First-principles data

compound	symmetry	case	method	result	experimental value
rhombohedral CaZrSb₂	R3̄m	-	r2SCAN+rVV10	energy above the convex hull 0.0 meV atom⁻¹; energy of cohesion 4.44 eV/atom; N(E_F) 0.20 per eV per atom; unenhanced Sommerfeld coefficient γ 1.88 mJ/(mol K²); density 5.57 g/cm^3; formation energy per atom including spin-orbit coupling -0.999 eV/atom	-
orthorhombic Hf₄ZnN₂	Cmcm	-	DFT-r2SCAN	energy above the convex hull 10 meV atom⁻¹; energy of cohesion 6.45 eV/atom; N(E_F) 0.26 per eV per atom; unenhanced Sommerfeld coefficient γ 4.27 mJ/(mol K²); density 12.88 g/cm^3; formation energy per atom including spin-orbit coupling -1.238 eV/atom	-
NiAs-type CrSb	-	-	DFT-r2SCAN	Cv (T = 50 K) 14.4 J/(mol K); Cv (T = 100 K) 32.2 J/(mol K); Cv (T = 200 K) 44.0 J/(mol K); Cv (T = 298 K) 47.2 J/(mol K); Cv (T = 600 K) 49.2 J/(mol K); Cv (T = 1000 K) 49.6 J/(mol K)	heat capacity 12.7 cal/(mol K) (298 K)
monoclinic TiNb₂C₃	C2/m	-	PBEsol+DMFT at 600 K with a fixed double counting	share of the density of states projected onto magnetic ions at the poorer gap edge in dynamical mean-field theory (0 if there is no gap or a wide band sets it) 0.00 %; electronic heat capacity coefficient by DMFT 5.178 mJ/(mol K²)	-
Pd8ZnBi2	C2/m	-	DFT-r2SCAN	energy above the convex hull 51 meV atom⁻¹; energy of cohesion 3.78 eV/atom; N(E_F) 0.42 per eV per atom; unenhanced Sommerfeld coefficient γ 10.8 mJ/(mol K²); density 11.97 g/cm^3; formation energy per atom including spin-orbit coupling -0.218 eV/atom	-
orthorhombic ordered Sn₀.₁₂₅Si₀.₈₇₅	Cmm2	-	PET-OMAD-S (machine-learned potential)	frequency of the lowest Γ-point optical mode (negative values denote imaginary frequencies) 74.30 cm-1; average linear thermal expansion coefficient at 300 K 2.574 10⁻⁶/K; Grüneisen parameter at 300 K 0.372; C_p(300 K) 20.87 J/(mol K); entropy S at T = 298.15 K 23.88 J/(mol K)	-
tetragonal ScNiC₂	P4/nmm	-	DFT-r2SCAN	energy above the convex hull 19 meV atom⁻¹; energy of cohesion 6.35 eV/atom; N(E_F) 0.42 per eV per atom; unenhanced Sommerfeld coefficient γ 3.92 mJ/(mol K²); density 5.22 g/cm^3	-
monoclinic Ni₆CuZn₃	P2₁/m	-	DFT-r2SCAN	energy above the convex hull 42 meV atom⁻¹; energy of cohesion 3.73 eV/atom; N(E_F) 0.63 per eV per atom; unenhanced Sommerfeld coefficient γ 14.8 mJ/(mol K²); density 9.05 g/cm^3	-
reidite (ZrSiO₄)	-	-	harmonic phonons in HSE06 (as a correction to r2SCAN's)	HSE06 ratio of the top to the bottom of the first phonon gap (1 if gapless) 1.16; ZPE (HSE06) 89.7 meV atom⁻¹; vibrational contribution to the entropy at T = 298 K at the HSE06 level 78.0 J/(mol K); heat capacity at 298 K in the harmonic approximation (HSE06) 97.2 J/(mol K)	ZrSiO4 (zircon, I41/amd): standard entropy 84 J/(mol K) (298 K), heat capacity 101 J/(mol K) (294 to 324 K)
monoclinic Sc₃HfSi₄O₁₃N	C2/m	-	first-order quasi-harmonic phonons in HSE06 (with r2SCAN's k-mesh correction)	α_L (directional avg., 300 K, HSE06) 2.7 10⁻⁶/K; average linear CTE (300–1000 K, HSE06) 4.0 10⁻⁶/K; HSE06 Grüneisen parameter γ at 300 K 0.60; HSE06-calculated thermal pressure slope α_V·K_T at 300 K 1.42 MPa/K; HSE06 bulk modulus (Reuss average) at 300 K 173.7 GPa; specific heat at constant pressure at 300 K calculated with HSE06 365 J/(mol K)	-
orthorhombic SrFeHf₂N₄	Cmcm	-	DFT-r2SCAN	energy above the convex hull 19 meV atom⁻¹; energy of cohesion 6.18 eV/atom; N(E_F) 0.23 per eV per atom; unenhanced Sommerfeld coefficient γ 4.24 mJ/(mol K²); density 9.03 g/cm^3; formation energy per atom including spin-orbit coupling -1.388 eV/atom	-
shimazakiite-4O (Ca₂B₂O₅)	-	-	DFT-r2SCAN	phonon entropy at 50 K 6.3 J/(mol K); phonon entropy at 100 K 31.5 J/(mol K); phonon entropy at 200 K 90.9 J/(mol K); phonon entropy at 298 K 142.2 J/(mol K); phonon entropy at 600 K 260.1 J/(mol K); phonon entropy at 1000 K 362.7 J/(mol K)	Ca2B2O5 (P21/c): standard entropy 145.1 J/(mol K) (298 K)
rhombohedral In₂CoNiSb₂	R3m	biaxial ε_∥ = -1%, (101̄0) plane	PBEsol+DMFT	Sommerfeld coefficient γ 5.646 mJ/(mol K²)	-
Fe2Ni8Ge	C2/m	-	DFT-r2SCAN	energy above the convex hull 60 meV atom⁻¹; energy of cohesion 4.69 eV/atom; N(E_F) 0.70 per eV per atom; unenhanced Sommerfeld coefficient γ 18.1 mJ/(mol K²); density 8.98 g/cm^3	-
orthorhombic ZrMoGe	Pnma	-	DFT-r2SCAN	phonon entropy at 50 K 4.8 J/(mol K); phonon entropy at 100 K 23.7 J/(mol K); phonon entropy at 200 K 61.2 J/(mol K); phonon entropy at 298 K 87.6 J/(mol K); phonon entropy at 600 K 138.0 J/(mol K); phonon entropy at 1000 K 175.8 J/(mol K)	-
monoclinic Na₃PaU₂Se₆	C2/m	-	r2SCAN+rVV10	energy above the convex hull 8 meV atom⁻¹; energy of cohesion 4.75 eV/atom; N(E_F) 0.42 per eV per atom; unenhanced Sommerfeld coefficient γ 11.8 mJ/(mol K²); density 6.68 g/cm^3; formation energy per atom including spin-orbit coupling -1.528 eV/atom	-
trigonal TaV₂S₅Se	P3m1	-	PBEsol+DMFT	Sommerfeld coefficient γ 35.829 mJ/(mol K²)	-
orthorhombic SrCuP₂	Fmm2	-	DFT-r2SCAN	energy above the convex hull 104 meV atom⁻¹; energy of cohesion 3.80 eV/atom; N(E_F) 0.50 per eV per atom; unenhanced Sommerfeld coefficient γ 4.76 mJ/(mol K²); density 4.45 g/cm^3	-
Hg5TeS4	P3m1	-	r2SCAN+rVV10	energy above the convex hull 63 meV atom⁻¹; energy of cohesion 2.02 eV/atom; N(E_F) 0.05 per eV per atom; unenhanced Sommerfeld coefficient γ 1.2 mJ/(mol K²); density 7.66 g/cm^3; formation energy per atom including spin-orbit coupling -0.176 eV/atom	-
Nb3Ni6Al2	Im-3m	-	DFT-r2SCAN	energy above the convex hull 44 meV atom⁻¹; energy of cohesion 5.31 eV/atom; N(E_F) 0.82 per eV per atom; unenhanced Sommerfeld coefficient γ 21.2 mJ/(mol K²); density 7.97 g/cm^3	-
trigonal V₅Mn₄Al₂Si	P3̄m1	double counting: fixed, bands: r2scan, kelvin: 600	r2SCAN+DMFT at 600 K with a fixed double counting	share of the density of states projected onto magnetic ions at the poorer gap edge in dynamical mean-field theory (0 if there is no gap or a wide band sets it) 0.00 %; electronic heat capacity coefficient by DMFT 47 mJ/(mol K²)	-
CaMgAgGa2	I-4m2	-	DFT-r2SCAN	energy above the convex hull 100 meV atom⁻¹; energy of cohesion 2.81 eV/atom; N(E_F) 0.50 per eV per atom; unenhanced Sommerfeld coefficient γ 5.90 mJ/(mol K²); density 4.93 g/cm^3	-
orthorhombic W₂Mo₂RuRhCo₁₀	Imm2	-	PBEsol+DMFT	Sommerfeld coefficient γ 55.84 mJ/(mol K²)	-
monoclinic Pt₂CrSe₆	C2/m	-	r2SCAN+rVV10	phonon entropy at 50 K 35.1 J/(mol K); phonon entropy at 100 K 107.1 J/(mol K); phonon entropy at 200 K 228.6 J/(mol K); phonon entropy at 298 K 311.4 J/(mol K); phonon entropy at 600 K 463.5 J/(mol K); phonon entropy at 1000 K 576.9 J/(mol K)	-